First-principles data

Compound & Space group & Case & Method & Number of unpaired electrons in the 0 charge state & Number of unpaired electrons in the -1 charge state & Number of unpaired electrons in the -2 charge state \\
\hline
InTe & R-3m, rhombohedral & V(Te) center & r2SCAN+rVV10 with HSE06 band edges & 0.00 & 1 & 0.00 \\